DFT results

r2SCAN run on Ba₂MgF₆ (P3̄m1), calculated at 300 K finished: 50% quantile of the κL-weighted phonon frequency distribution = 70 cm⁻¹, 90% quantile of the κL-weighted phonon frequency distribution = 303 cm⁻¹
r2SCAN+rVV10 run on AgCd₂GaSe₄ (I4̄2m), calculated at 300 K finished: 50% quantile of the κL-weighted phonon frequency distribution = 20 cm⁻¹, 90% quantile of the κL-weighted phonon frequency distribution = 70 cm⁻¹
r2SCAN+rVV10 run on O'-form P₂O₅, calculated at 300 K finished: 50% quantile of the κL-weighted phonon frequency distribution = 94 cm⁻¹, 90% quantile of the κL-weighted phonon frequency distribution = 385 cm⁻¹
r2SCAN run on GeIrTe (P21/c), at 600 K finished: 50% quantile of the κL-weighted phonon frequency distribution = 63 cm⁻¹, 90% quantile of the κL-weighted phonon frequency distribution = 128 cm⁻¹
r2SCAN run on CuSeO₄ (C2/c), calculated at 300 K finished: 50% quantile of the κL-weighted phonon frequency distribution = 49 cm⁻¹, 90% quantile of the κL-weighted phonon frequency distribution = 184 cm⁻¹
r2SCAN+U run on RbVO(PO₄) (P2₁2₁2₁), calculated at 600 K finished: 50% quantile of the κL-weighted phonon frequency distribution = 42 cm⁻¹, 90% quantile of the κL-weighted phonon frequency distribution = 379 cm⁻¹
r2SCAN run on hexagonal delafossite YCuO₂, calculated at 600 K finished: 50% quantile of the κL-weighted phonon frequency distribution = 55 cm⁻¹, 90% quantile of the κL-weighted phonon frequency distribution = 157 cm⁻¹
r2SCAN run on Nb₅Si₃ (I4/mcm), calculated at 300 K finished: 50% quantile of the κL-weighted phonon frequency distribution = 93 cm⁻¹, 90% quantile of the κL-weighted phonon frequency distribution = 148 cm⁻¹
r2SCAN+U run on Ba4Mn2O7 (Cmce), at 300 K finished: 50% quantile of the κL-weighted phonon frequency distribution = 48 cm⁻¹, 90% quantile of the κL-weighted phonon frequency distribution = 125 cm⁻¹
r2SCAN run on CsTe₂O₆ (R3̄m), calculated at 300 K finished: 50% quantile of the κL-weighted phonon frequency distribution = 72 cm⁻¹, 90% quantile of the κL-weighted phonon frequency distribution = 276 cm⁻¹
r2SCAN+U run on MgNiO₂ (I4₁/amd), calculated at 600 K finished: 50% quantile of the κL-weighted phonon frequency distribution = 79 cm⁻¹, 90% quantile of the κL-weighted phonon frequency distribution = 261 cm⁻¹
r2SCAN run on Eu2HoTaO6 (P21/c), at 300 K finished: 50% quantile of the κL-weighted phonon frequency distribution = 50 cm⁻¹, 90% quantile of the κL-weighted phonon frequency distribution = 144 cm⁻¹
r2SCAN run on Ba₃Sc₂O₅Te (P4/mmm), calculated at 300 K finished: 50% quantile of the κL-weighted phonon frequency distribution = 59 cm⁻¹, 90% quantile of the κL-weighted phonon frequency distribution = 304 cm⁻¹
r2SCAN+rVV10 run on PtSe₂ (R3̄m), calculated at 600 K finished: 50% quantile of the κL-weighted phonon frequency distribution = 62 cm⁻¹, 90% quantile of the κL-weighted phonon frequency distribution = 114 cm⁻¹
r2SCAN+rVV10 run on RuBi₄I₂ (I4/m), calculated at 600 K finished: 50% quantile of the κL-weighted phonon frequency distribution = 18 cm⁻¹, 90% quantile of the κL-weighted phonon frequency distribution = 118 cm⁻¹
r2SCAN+rVV10 run on BaCa₅Te₆ (C2/m), calculated at 600 K finished: 50% quantile of the κL-weighted phonon frequency distribution = 38 cm⁻¹, 90% quantile of the κL-weighted phonon frequency distribution = 80 cm⁻¹
r2SCAN+U run on FeTaO₄ (P2/c), calculated at 600 K finished: 50% quantile of the κL-weighted phonon frequency distribution = 70 cm⁻¹, 90% quantile of the κL-weighted phonon frequency distribution = 300 cm⁻¹
r2SCAN+U+rVV10 run on CdI2-type NiO₂, calculated at 300 K finished: 50% quantile of the κL-weighted phonon frequency distribution = 170 cm⁻¹, 90% quantile of the κL-weighted phonon frequency distribution = 321 cm⁻¹
r2SCAN+rVV10 run on pyrite-type MgTe₂ (Pa3̄), calculated at 600 K finished: 50% quantile of the κL-weighted phonon frequency distribution = 52 cm⁻¹, 90% quantile of the κL-weighted phonon frequency distribution = 84 cm⁻¹
r2SCAN run on Li₃AuO₃ (P4₂/mnm), calculated at 300 K finished: 50% quantile of the κL-weighted phonon frequency distribution = 39 cm⁻¹, 90% quantile of the κL-weighted phonon frequency distribution = 264 cm⁻¹
r2SCAN+U run on BaVSi2O7 (Cmcm), at 600 K finished: 50% quantile of the κL-weighted phonon frequency distribution = 68 cm⁻¹, 90% quantile of the κL-weighted phonon frequency distribution = 418 cm⁻¹
r2SCAN+U run on Li₂NiO₃ (C2/m), calculated at 300 K finished: 50% quantile of the κL-weighted phonon frequency distribution = 134 cm⁻¹, 90% quantile of the κL-weighted phonon frequency distribution = 323 cm⁻¹
r2SCAN+U run on MnCrF₄ (P2₁/c), calculated at 300 K finished: 50% quantile of the κL-weighted phonon frequency distribution = 65 cm⁻¹, 90% quantile of the κL-weighted phonon frequency distribution = 203 cm⁻¹
r2SCAN run on Ge3Si (P-4m2), at 600 K finished: 50% quantile of the κL-weighted phonon frequency distribution = 60 cm⁻¹, 90% quantile of the κL-weighted phonon frequency distribution = 126 cm⁻¹